| formula | space group | theory | result |
|---|---|---|---|
| Ta3W5 | P4/mmm, No. 123 | r²SCAN | cell volume (Z = 1) 132.6 Å³ |
| CsFr3H4Pt2 | Amm2, No. 38 | LDA | cell volume 483.5 Å³; number of formula units Z 2 |
| CrMoP8 | C2 | PBEsol | cell volume (20 atoms) 304.6 Å³ |
| AsGeNa | R3m, No. 160 | PET-OMat-S (machine-learned potential) | cell volume (hexagonal axes) 219.1 Å³; number of atoms in the cell 9 |
| AcHfN2 | R-3m, No. 166 | r²SCAN | cell volume (hexagonal axes, Z = 3) 182.5 Å³; volume per atom 15.21 Å³ |
| Sr4Ag | Fdd2 | PET-OMAD-S (machine-learned potential) | cell volume (40 atoms) 1872 Å³; volume per atom 46.81 Å³ |
| Co3Ge4 | C2/m | SG4 | cell volume 190.2 Å³; number of formula units Z 2 |
| AgAl2Ti | P4/mmm, No. 123 | PBE | cell volume (4 atoms) 65.02 Å³ |
| Br4CsNbS | C2, No. 5 | rev-vdW-DF2 | cell volume 451.8 Å³; number of formula units Z 2 |
| Ga4InIrY | P4/mmm, No. 123 | SevenNet-l3i5 (machine-learned potential) | cell volume 135.6 Å³; number of formula units Z 1 |
| Nb4B2SnO | P-6m2 | PBEsol | cell volume (8 atoms) 111.0 Å³; volume per atom 13.88 Å³ |
| Ca2CrO6Ta | P21/c, No. 14 | HSE06 | cell volume (Z = 2) 229.0 Å³ |
| In5Rh3SiTe | Fmm2, No. 42 | PBEsol | cell volume 1560 Å³; number of formula units Z 8 |
| AlBP2 | C2/m, No. 12 | LDA | cell volume (16 atoms) 228.5 Å³ |
| Sn4GeSe5 | I4 | HSE06 | cell volume (20 atoms) 533.8 Å³ |
| AuGaO2 | P3m1, No. 156 | PBE | cell volume (4 atoms) 55.69 Å³; volume per atom 13.92 Å³ |